## HgAgNaGeSSe₃ in P1
PBEsol results
remark: doubtful: the cell and its end members may not have kept one structure
mixing energy relative to Ag₂HgGeSSe₃ and Na₂HgGeSSe₃ in the Cm structure: 12.63 meV/atom